Simulation summary

Within r2SCAN, BaNbF6 (space group R-3m) is found to have an energy above hull (E_hull) of 45 meV per atom, an atomization energy per atom of 5.37 eV atom⁻¹ and a ρ of 4.70 g/cm^3.
CaLaCuGaO5 (space group #8) was studied in r2SCAN, where its energy above hull (E_hull) equals 42 meV per atom, its atomization energy per atom equals 5.50 eV atom⁻¹ and its ρ equals 5.56 g/cm^3.
Within r2SCAN, Na4IrSbO6 (space group C2) is found to have an energy above hull (E_hull) of 2 meV per atom, an atomization energy per atom of 4.21 eV atom⁻¹, a ρ of 6.06 g/cm^3 and a DFT+SOC formation energy of -1.625 eV atom⁻¹.
Within r2SCAN+rVV10, Dy2SiAt2 (space group #166) (remark: 4f levels left out) is found to have an energy above hull (E_hull) of 0.0 meV per atom, a ρ of 7.70 g/cm^3 and a DFT+SOC formation energy of -1.100 eV atom⁻¹.